At the PBE level, tetragonal IrUY4 [P4/mcc, no. 124] shows a conventional cell volume (12 atoms) of 331.9 Å³.

According to GFN1-xTB (tight binding), trigonal SSe7SnZr3 [P3m1, no. 156] (remark: doubtful: it relaxed to a cell whose proportions differ from the given one's by over 8%) has a conventional cell volume of 275.2 Å³ and a number of atoms in the cell of 12.

According to PBE, NaMgCoH6 [F-43m] has a conventional cell volume of 290.2 Å³, a number of formula units Z of 4 and a volume per atom of 8.060 Å³.

At the PBEsol+D3 level, tetragonal carbon ditelluride [P42/mnm, no. 136] shows a conventional cell volume of 192.8 Å³ and a number of atoms in the cell of 6.